rigid-ion Morse (force field) run on monoclinic TiSi2O6 (space group C2) finished: volume of the unit cell = 258.5 Å³, number of formula units Z = 2
MACE-MPA-0 (machine-learned potential) run on rhombohedral TaCoNiSi3 (space group R3m) finished: conventional cell volume (hexagonal axes) = 256.9 Å³, number of formula units Z = 3